Formula & Symmetry & System & Method & Result \\
\hline
(010)-oriented EuNiGe$_{2}$ surface & Cmcm, orthorhombic & Ge-terminated, with Eu beneath & DFT-r2SCAN & surface energy γ̄ (mean of top and bottom surfaces) 1.36 J m⁻²; mean tensile surface stress averaged over in-plane directions -0.3 N/m \\
(101)-oriented Cr$_{3}$PdN surface & P-4m2, tetragonal & terminated by a half layer of Cr, with CrPdN beneath & DFT-r2SCAN & surface energy γ̄ (mean of top and bottom surfaces) 2.20 J m⁻²; mean tensile surface stress averaged over in-plane directions 1.3 N/m \\
Ni2W(CN)8 & I4/mcm, #140 & (112) surface plane, C2N2-terminated, with Ni2W2 beneath and, on the other side, terminated by 2 C, with 2 N beneath & DFT-r2SCAN & surface energy γ̄ (mean of top and bottom surfaces) 0.69 J m⁻²; energy of the lowest unoccupied surface state below the CBM 1.05 eV; mean tensile surface stress averaged over in-plane directions 0.6 N/m \\